DFT results

1. Rh2NiAl (No. 123): r2SCAN volume-normalised absorption cross-section of a small spherical particle in water over 400–700 nm 14 μm²/μm³, volume-normalised absorption cross-section of a small spherical particle in water over 700–1350 nm 3.9 μm²/μm³
2. ScAlB4 (No. 65): r2SCAN volume-normalised absorption cross-section of a small spherical particle in water over 400–700 nm 16 μm²/μm³, volume-normalised absorption cross-section of a small spherical particle in water over 700–1350 nm 5.7 μm²/μm³
3. AuGeTe (No. 29): r2SCAN volume-normalised absorption cross-section of a small spherical particle in water over 400–700 nm 12 μm²/μm³, volume-normalised absorption cross-section of a small spherical particle in water over 700–1350 nm 4.4 μm²/μm³
4. Pt2CuSn (No. 139): r2SCAN volume-normalised absorption cross-section of a small spherical particle in water over 400–700 nm 17 μm²/μm³, volume-normalised absorption cross-section of a small spherical particle in water over 700–1350 nm 6.5 μm²/μm³
5. BaPd2Si (No. 62): r2SCAN volume-normalised absorption cross-section of a small spherical particle in water over 400–700 nm 22 μm²/μm³, volume-normalised absorption cross-section of a small spherical particle in water over 700–1350 nm 5.9 μm²/μm³
6. ordered Sr0.2Ca0.8Pd (No. 123): r2SCAN volume-normalised absorption cross-section of a small spherical particle in water over 400–700 nm 37 μm²/μm³, volume-normalised absorption cross-section of a small spherical particle in water over 700–1350 nm 4.1 μm²/μm³
7. YRhC2 (No. 38): r2SCAN volume-normalised absorption cross-section of a small spherical particle in water over 400–700 nm 13 μm²/μm³, volume-normalised absorption cross-section of a small spherical particle in water over 700–1350 nm 6.3 μm²/μm³
8. NbVMo4 (No. 123): r2SCAN volume-normalised absorption cross-section of a small spherical particle in water over 400–700 nm 10 μm²/μm³, volume-normalised absorption cross-section of a small spherical particle in water over 700–1350 nm 3.8 μm²/μm³
9. La3Pt2Zn9 (Immm): r2SCAN volume-normalised absorption cross-section of a small spherical particle in water over 400–700 nm 19 μm²/μm³, volume-normalised absorption cross-section of a small spherical particle in water over 700–1350 nm 4.5 μm²/μm³
10. HfZrBiSb (No. 164): r²SCAN+rVV10 volume-normalised absorption cross-section of a small spherical particle in water over 400–700 nm 13 μm²/μm³, volume-normalised absorption cross-section of a small spherical particle in water over 700–1350 nm 5.5 μm²/μm³
11. TiPd4Al3 (No. 166): r2SCAN volume-normalised absorption cross-section of a small spherical particle in water over 400–700 nm 21 μm²/μm³, volume-normalised absorption cross-section of a small spherical particle in water over 700–1350 nm 5.3 μm²/μm³
12. Hf2InB2 (No. 65): r2SCAN volume-normalised absorption cross-section of a small spherical particle in water over 400–700 nm 11 μm²/μm³, volume-normalised absorption cross-section of a small spherical particle in water over 700–1350 nm 5.5 μm²/μm³